Computed values

PET-OMat-S (machine-learned potential) gives RuCr8 (I4/mmm) an atomic volume of 12 A^3/atom.
r2SCAN predicts that RhNiRbS3 (P21/m) has an electron DOS mass m_de of 9.7 mₑ, an effective density of states at the conduction band edge at room temperature of 7.6e+20 per cm³, a ΔE to next CB (same spin) of 0.33 eV, an effective mass of a hole (m*_h) of 1.8 mₑ, a hole density-of-states effective mass of 3.4 mₑ and an effective DOS N_v (T = 300 K) of 1.6e+20 per cm³.
r2SCAN predicts that LaCuAu4Ga2 (R-3m) has an unscreened plasma energy of the conduction electrons of 5.38 eV, a lowest bare plasma energy over all polarisations of 3.15 eV, a ħω of the lowest plasmon of 12.10 eV, a plasmonic quality factor −ε_1/ε_2 at 633 nm of 0.72, a solar absorptivity of the opaque material of 32 % and a visible light transmission (VLT) through a 10 nm film of 27 %.
HLE17 predicts that AsSeI (P21/c) (at the r2SCAN+rVV10 geometry) has a calculated band gap of 1.6 eV.
r2SCAN predicts that Cu2PtTi (Pnma) has an atomic volume of 13 A^3/atom.
r²SCAN+rVV10 gives YGdH2I4 (P-6m2) a bulk modulus of 26 GPa.
r²SCAN+U gives Mo7La7O30 (R-3) a bulk modulus of 115 GPa.
r2SCAN predicts that a (001) slab of OsSrO3 (C2/m) (thickness t = 12.3 Å) has a surface ionization potential of 4.3 eV.
r²SCAN+rVV10 gives C11H9BrCl2O2 (P-1) a number of electrons in occupied 2p states per C atom of 2.7, an occupied C 2p band center relative to the valence band maximum of -4.95 eV, a number of electrons in occupied 1s states per H atom of 0.7, an occupied H 1s band center relative to the valence band maximum of -5.52 eV, a number of electrons in occupied 2p states per O atom of 4.4 and an occupied O 2p band center relative to the valence band maximum of -3.67 eV.
r²SCAN+U+rVV10 predicts that CuN2O6 (P-1) has a mean Bader charge on copper atoms of 1.34 e, a mean Bader charge on nitrogen atoms of 0.92 e and a mean Bader charge on oxygen atoms of -0.53 e.
r2SCAN gives Co5ZrB2 (Immm) a d(log moment)/d(log volume) of 1.84 and a bulk modulus under hydrostatic loading of 210 GPa.
r²SCAN+rVV10 gives NiAs-type MgS a shear modulus of elasticity of 50 GPa and a Young's modulus of 125 GPa.